Al₂AuLiSe₄ [I4̄2m, No. 121] by DFT-HSE06 → cell volume 375.1 Å³, number of formula units Z 2
TiSSe [I212121] by DFT (LDA) → cell volume (12 atoms) 285.6 Å³
RbAc2CuTeSe3 [R3m] by DFT-r2SCAN → cell volume (hexagonal axes, 24 atoms) 802.3 Å³
VNbBi₂O₈ [I4̄m2, No. 119] by DFT-r2SCAN → cell volume 360.9 Å³, number of formula units Z 2
BiSrBS₄ [C2/m, No. 12] by DFT-r2SCAN → cell volume 666.0 Å³, number of formula units Z 4
PdSi₂P₃ [Imm2, No. 44] by MACE-MPA-0 (machine-learned potential) → cell volume 219.7 Å³, number of formula units Z 2
Ca2Pt2Ga [C2/c] by r²SCAN+rVV10 → cell volume 415.8 Å³, number of formula units Z 4
ordered MgS₀.₈₇₅Se₀.₁₂₅ [P3m1, No. 156] by DFT-PBE → cell volume (16 atoms) 376.2 Å³